Simulation summary

* YZn4Si2 in Cmmm, orthorhombic: r2SCAN absorption cross section per unit volume of a small sphere in water from 400 to 700 nm 12 μm²/μm³, absorption cross section per unit volume of a small sphere in water from 700 to 1350 nm 3.7 μm²/μm³
* CeB4O6(OH)2Cl in Cc, monoclinic: r2SCAN+U one-dimensional rms displacement of Ce atoms at 298 K 0.074 angstrom, one-dimensional rms displacement of H atoms at 298 K 0.176 angstrom, one-dimensional rms displacement of B atoms at 298 K 0.075 angstrom, one-dimensional rms displacement of O atoms at 298 K 0.088 angstrom, one-dimensional rms displacement of Cl atoms at 298 K 0.108 angstrom
* SmCo3B in Pm-3m, cubic, constrained to the SmRh3B lattice: PBEsol average nearest-neighbor distance 2.263 angstrom, average distance from the Co site to its 2 nearest neighbors 2.090 angstrom
* hexagonal boron nitride, vacancy–Mg complex (V_N–Mg_B): HSE06 (0/+) level relative to the valence band maximum 0.82 eV, (0/+) level's depth below the conduction band minimum 4.73 eV, (-/0) level relative to the valence band maximum 4.33 eV, (-/0) level's depth below the conduction band minimum 1.22 eV, (2-/-) level relative to the valence band maximum 5.42 eV, (2-/-) level's depth below the conduction band minimum 0.13 eV
* CoAsS (cobalt arsenic sulfide) in Pmn21, orthorhombic: r2SCAN first-neighbor distance r(Co–S) 2.25 angstrom, first-neighbor distance r(Co–As) 2.32 angstrom
* BiMnAlO5 in Pbam, orthorhombic: Boltzmann equation in r2SCAN+U (remark: without scattering by spins) ratio of κph along the most conductive direction to that along the least conductive (300 K, Boltzmann equation, r²SCAN+U) 1.06, minimum over directions of the lattice thermal conductivity κl at 300 K from Boltzmann transport using r2SCAN with a Hubbard U correction 4.68 W/(m·K), mean phonon thermal conductivity κph at 300 K calculated using r2SCAN with a Hubbard U correction 4.81 W/(m·K)
* CrNpF6 in C2/m, monoclinic: r2SCAN+U first-neighbor distance r(Cr–F) 1.91 angstrom, first-neighbor distance r(Np–F) 2.32 angstrom
* Al3BP3N in Pmm2, orthorhombic: PBEsol (remark: without LO-TO splitting) highest optical phonon frequency at Γ 695 cm-1
* Sc5TaC4 in C2/m, monoclinic: r2SCAN (remark: metallic, and in good metals electrons carry most of the heat) Pugh's ratio B/G 1.33, longitudinal speed of sound 7.22 km/s, transverse sound velocity 4.42 km/s, average speed of sound 4.88 km/s, Debye characteristic temperature 592 K, κL,min 1.5 W/(m·K)
* alpha-tin(II) sulfide, Li on the Sn site (Li_Sn): r2SCAN+rVV10 with HSE06 band edges (-/0) level relative to the valence band maximum 0.01 eV, (-/0) level's depth below the conduction band minimum 1.17 eV
* Sr3RhBi in C2/m, monoclinic: HSE06 maximum absolute site-projected moment within Rh spheres 0.37 μ_B
* Zr2Te4O11Br2 in P-1, triclinic: r2SCAN+rVV10 C11 111 GPa, C12 24.7 GPa, C13 30.7 GPa, C22 39.4 GPa, C23 20.0 GPa, C33 119 GPa
* BaSrMgAsP in Cmc21: r2SCAN and r2SCAN+rVV10 (remark: signs depend on the cell's orientation) ionic Pockels coefficient r33 1.80 pm/V, ionic Pockels coefficient r42 -1.52 pm/V, ionic Pockels coefficient r23 -1.42 pm/V, ionic Pockels coefficient r13 -1.31 pm/V, ionic Pockels coefficient r51 -0.64 pm/V
* LuAl3C3 in P63/mmc, hexagonal: HSE06 + spin-orbit coupling intrinsic a-axis conductivity normalised by the relaxation time τ at 600 K 0.0063 ×10¹⁸ per Ω m s, intrinsic a-axis conductivity normalised by the relaxation time τ at 900 K 0.11 ×10¹⁸ per Ω m s, undoped electrical conductivity over relaxation time along the c axis at 600 K 0.0099 ×10¹⁸ per Ω m s, undoped electrical conductivity over relaxation time along the c axis at 900 K 0.16 ×10¹⁸ per Ω m s
* NaZn4Sb3 in P63/mmc, hexagonal: r2SCAN ρ_calc 5.44 g cm⁻³
* Ag2SbBS4 in Pmn21, (010) surface, ending in 2 Ag over 2 S, from the bulk band edges: HSE06 CBM depth below vacuum 4.03 eV
* V2MoTiN4 in P-6m2, hexagonal, constrained to the V2MoCrN4 lattice: PBEsol+DMFT largest lasting magnetic moment of any d shell in the paramagnetic regime 0.312 μ_B, highest instantaneous on-site magnetic moment of the d electrons 1.768 μ_B, quasiparticle mass enhancement 1.337
* Ag5O2(PO4)2 in P-1, triclinic: HSE06 maximum absolute site-projected moment within Ag spheres 0.45 μ_B
* CsNaGeF6 in Pbcm, orthorhombic: r2SCAN shifted to the HSE06 gap refractive index extrapolated to infinite wavelength 1.42, high-frequency dielectric constant ε∞ 2.01, optical constant n at 589 nm 1.42, optical birefringence (λ → ∞) 0.004, refractive-index anisotropy at 589 nm 0.004, Abbe number 100
* Fr2VI6 in R-3m, rhombohedral: r2SCAN+U+rVV10 average imaginary part of the interband relative permittivity (800–2500 nm) 1.0
* Ca3Zn4Sn4 in Immm, orthorhombic: r2SCAN mean Bader effective charge QB of Ca 1.37 e, mean Bader effective charge QB of Zn -0.10 e, mean Bader effective charge QB of Sn -0.92 e
* La8PtGe5 in I-4, tetragonal: r2SCAN ρ_calc 6.77 g cm⁻³, energy above the convex hull of competing phases 29 meV atom⁻¹, atomisation energy per atom 5.01 eV atom⁻¹, DOS(EF) 0.28 per eV per atom
* BaYAgS2Se in Cmcm: r2SCAN+rVV10+SOC cell volume per atom 25.2 Å3/atom
* Ba6Bi2PSe in P21/c: r2SCAN+rVV10 total spin moment M_spin with spin–orbit coupling (SOC) 0.96 μB per formula unit